## fcc platinum
PBE results
unit cell volume: 62.43 Å³
number of atoms in the cell: 4
volume per atom: 15.61 Å³

## GaO6Tb3 (space group Cmc2_1)
r²SCAN results
unit cell volume: 537.2 Å³
number of atoms in the cell: 40
volume per atom: 13.43 Å³

## GePW2 (space group P4mm)
HSE06 results
unit cell volume (Z = 1): 57.49 Å³

## BeCdMgS4Zn (space group I-4)
r²SCAN results
unit cell volume: 322.2 Å³
number of formula units Z: 2
volume per atom: 20.14 Å³

## Mg2Pd3Sc (space group P4/mmm)
PBEsol results
unit cell volume (6 atoms): 97.46 Å³
volume per atom: 16.24 Å³

## rock-salt cadmium sulfide
MACE-MPA-0 (machine-learned potential) results
unit cell volume (Z = 4): 166.9 Å³

## scheelite-type rubidium pertechnetate
r²SCAN results
unit cell volume: 448.3 Å³
number of formula units Z: 4

## AgAl12Zn7 (space group R-3)
r²SCAN results
unit cell volume (hexagonal axes, 60 atoms): 970.2 Å³